## monoclinic RbLiBi2Mo4O16 (space group C2/c, #15)
DFT (r2SCAN) results
mean electron effective mass: 2.50 m_e

## tetragonal zinc orthogermanate (space group P4122, #91)
DFT (r2SCAN) results
mean electron effective mass: 0.27 m_e